[r2SCAN] BPt₃Y in P4mm, tetragonal: ρ = 14.38 g/cm3, average distance from each atom to its closest neighbor = 2.279 Å, lattice parameter a = 3.957 Å, lattice parameter c = 5.051 Å, average nearest-neighbor distance at the 16-coordinate Y site = 3.107 Å
[HSE06] Bi₄Ta₃ in I4/mmm, tetragonal (remark: doubtful: it includes the strain energy of another functional's geometry): E_form = 0.2 eV per atom
[r²SCAN with HSE06 band edges] Cu3GaAl2Se6 in C2, Cu vacancy, site 2b at 0 0.25 0.5, in the growth that favours it most: formation energy in the 0 charge state with the Fermi level at the valence band maximum = 0.48 eV, formation energy in the -1 charge state with the Fermi level at the valence band maximum = 0.56 eV
[PET-OMAD-S (machine-learned potential)] Ag₅STe₂ in C2/c, monoclinic: V/N = 24 Å^3/atom
[r²SCAN+U] BaNiTeO6 in P312, at 600 K: wavenumber below which modes carry 50% of the heat in a polycrystal with 100 nm grains = 88 cm-1, wavenumber below which modes carry 90% of the heat in a polycrystal with 100 nm grains = 274 cm-1
[r2SCAN] TiIrPtZn in I-4m2: interband ε2 at 3 eV = 22, interband ε2 at 5 eV = 9.6
[r2SCAN] AgCaLa in P6̄2m, hexagonal: avg. Bader vol. (Ca) = 17.0 Å3, avg. Bader vol. (La) = 35.0 Å3, avg. Bader vol. (Ag) = 41.6 Å3
[r²SCAN+rVV10] non-crystalline aluminum silicon oxynitride (Si/(Al+Si) = 0.44, N/(N+O) = 0.05) (remark: a learned potential made the glass): harmonic specific heat at 100 K = 0.240 J g⁻¹ K⁻¹, harmonic specific heat at 150 K = 0.404 J g⁻¹ K⁻¹, harmonic specific heat at 200 K = 0.546 J g⁻¹ K⁻¹, harmonic specific heat at 250 K = 0.664 J g⁻¹ K⁻¹, harmonic specific heat at 300 K = 0.761 J g⁻¹ K⁻¹, harmonic specific heat at 400 K = 0.902 J g⁻¹ K⁻¹